DFT results

r2SCAN+rVV10 gives tetragonal zinc chromium selenide Zn2CrSe4 (P-42m, tetragonal) (remark: another spin order may be lower) a total magnetic moment per formula unit of 2.00 μB. r²SCAN predicts that triclinic BaCaMgWN4 (P-1, triclinic) has a total magnetic moment of 0.00 μB/formula unit. rVV10 gives CrSeBr (Pmmn) a total spin moment of 3.0 μB/formula unit. r²SCAN predicts that tetragonal niobium rhenium boride Nb2ReB2 (P4/mbm, tetragonal) has a total magnetic moment of 0.00 μB/formula unit.